Computed values

When CdPSe2S in C2/m is calculated with r²SCAN+rVV10, the V_zz at the S nucleus is 17.6 ×10²¹ V/m², the η_Q(S) is 0.09, the magnitude of the S quadrupole coupling constant is 29.6 MHz and the highest nuclear quadrupole resonance frequency of sulfur is 14.8 MHz.
We ran r²SCAN+rVV10 on Br2Cl4Cs2Ge in I4/mmm and found that its V_zz at the Cs nucleus is 1.32 ×10²¹ V/m², its η_Q(Cs) is 0.00, its magnitude of the Cs quadrupole coupling constant is 0.109 MHz, its highest nuclear quadrupole resonance frequency of cesium is 0.023 MHz, its V_zz at the Ge nucleus is -0.48 ×10²¹ V/m² and its η_Q(Ge) is 0.00.